DFT results

Task: estimate the r²SCAN result for monoclinic FeNi4Ga (C2/m, monoclinic).
Answer: magnetic moment 0.00 μB per formula unit